When SiGe [Pnma] is calculated with DFT-PBE, the V/N is 22.0 Å3/atom.

We ran r2SCAN, from the Fermi surface on Ra5Ge3 [I4/mcm] and found that its direction-averaged plasma frequency is 1.70 eV.

When Cu3CsOTe [P3m1] is calculated with DFT-HSE06, the calculated band gap is 1.73 eV.

When Al3Na4Si3O12Cl [P-43n] is calculated with r2SCAN, of the electrons alone, at long wavelengths, the linear birefringence is 0.000 and the optical index n is 1.488. Measurements on it find a refractive index of 1.483 (sodalite, at 589 nm, approximate).

When Ga4PdMn [P4_2/mmc] (double counting: fixed, kelvin: 600) is calculated with PBEsol+DMFT at 600 K with a fixed double counting, the DMFT magnetic-ion character of the band-edge states (lesser of the two edge values, 0 if there is no gap or a broad band defines it) is 0.0 %.

When Co2Cs2O5 [P321] is calculated with r2SCAN+U, the V/N is 23.9 Å3/atom.

When Ni2KAs2 [I4/mmm] (wavelength: 633, thickness: 10) is calculated with PBEsol, from the optical spectrum, the ωp,intra is 4.63 eV.

When Sc2Cu2Ba4O9 [Fmmm] is calculated with DFT-r2SCAN, the density ρ is 5.56 g/cm3 and the energy of cohesion is 5.62 eV per atom.

When LiH(110) [Fm-3m] (7.0-Å-thick slab) is calculated with HSE03, the surface ionization energy is 4.66 eV.

We ran r2SCAN+rVV10 on TaNI [Pmmn] and found that its density ρ is 8.18 g/cm3, its formation energy with respect to competing phases is 99 meV atom⁻¹, its energy of cohesion is 5.80 eV per atom and its N(EF) is 0.23 per eV per atom.

When AcCaSb [I4/mmm] is calculated with DFT-PBEsol, the net magnetic moment μ is 0.00 μ_B/atom.

We ran G0W0@r2SCAN, before the exciton on OsYNaH6 [F-43m] and found that its calculated QP gap Eg (G₀W₀, no e–h interaction) is 4.38 eV.

We ran r2SCAN broken-symmetry total energies on the negatively charged NV center in diamond at a strain of (−1.5%, +1.5%, 0%) and a ¹³C abundance of 0.685% and found that its energy of the S = 0 state relative to the S = 1 state is 0.25 eV.

When AlFe8Ge3 [Pmm2] is calculated with DFT-r2SCAN, the density ρ is 7.57 g/cm3, the formation energy with respect to competing phases is 102 meV atom⁻¹, the energy of cohesion is 4.38 eV per atom and the N(EF) is 0.51 per eV per atom.

When AlIn2N3 [P-3m1] (ε_[0001] = +1.2%, uniaxial) is calculated with GLLB-SC, the average electron effective mass is 0.16 m0.

We ran DFT-PBEsol on theta-Al2O3 [C2/m] (-1% biaxial strain in the (001) plane) and found that its average electron effective mass is 0.38 m0.

When NiYbH3 [Pm-3m] is calculated with DFT-PBEsol, the f → unoccupied band transition energy within Hubbard-I is 0.6 eV.

We ran DFT-PBE on PdTi5Sb2 [I4/mcm] and found that its formation energy from the elements is -0.49 eV per atom.

When ZnSc3B4 [Pmmm] is calculated with DFT-r2SCAN, the shear modulus G is 114.3 GPa and the Young modulus is 269 GPa.

We ran r2SCAN+U on Co2Ba2O5 [C2/c] and found that its density ρ is 5.97 g/cm3.

We ran PET-MAD-S 1.6 (machine-learned potential) on Zr3CN2 [P-3m1] and found that its formation energy from the elements is -1.72 eV per atom.

We ran PBEsol on HfO2: polar orthorhombic HfO2 with 1 Al, 1 La and 1 O added, and 2 Hf removed, in charge state −2, structure 71be2e and found that its total energy change from the initial state is -0.25 eV.

When a 2D sheet of MoWTaS6 [Cm] (2-layer stack) is calculated with rVV10, the cleaving energy is 0.50 J m⁻².

When GaScYN3 [P3m1] is calculated with PET-MAD-S 1.6 (machine-learned potential), the lowest zone-centre optic mode frequency (negative when imaginary) is 90.23 cm⁻¹.

When AlBN2 [P-4m2] is calculated with PBEsol on HSE06 bands + SOC, the mean mobility of electrons over crystal directions at 300 K is 661.2 cm²/(V s), the mobility of electrons within the basal plane at T = 300 K is 774.4 cm²/(V s), the c-axis component of the electron mobility tensor at 300 K is 434.8 cm²/(V s), the 300 K electron mobility averaged within the strain plane is 774.4 cm²/(V s), the out-of-plane component of the electron mobility μn under in-plane strain (300 K) is 434.8 cm²/(V s) and the μh (300 K, directional average) is 92.83 cm²/(V s).

We ran DFT-r2SCAN on PdAu2Bi3 [R-3m] and found that its density ρ is 12.65 g/cm3, its formation energy with respect to competing phases is 30 meV atom⁻¹, its energy of cohesion is 3.05 eV per atom and its N(EF) is 0.42 per eV per atom.

When MoWS4 [P-6m2] (start: r²SCAN) is calculated with derived from G0W0@r2SCAN, the distance of the one-shot GW band gap from 1.7 eV is 0.01 eV.

We ran BEEF-vdW against the same mixture on ZnPt3Y2 [P6_3/mmc] (compare: mixture) and found that its BEEF-vdW energy relative to the mixture of competing phases is 48 meV atom⁻¹.

We ran DFT-r2SCAN on OsWB2 [Pmc2_1] and found that its shear modulus G is 115.6 GPa and its Young modulus is 313 GPa.

We ran r2SCAN+rVV10 on IrSBr [Pmmn] and found that its net magnetic moment μ is 0.00 μ_B/atom.

We ran PBEsol, on the structure from r2SCAN+U, of the electrons alone on MnNaCl4 [R-3] and found that its n (PBEsol) is 2.065 and its PBEsol-calculated refractive-index anisotropy Δn is 0.003.

When MgHgS2 [P-4m2] (+2% biaxial strain in the (001) plane, other dimensions held) is calculated with DFT-PBEsol, the calculated band gap is 0.96 eV.